Computed values

r2SCAN+D3(BJ)-ATM predicts that AcLuS3 (Cmcm) has a ΔE_f of -2.6 eV per atom.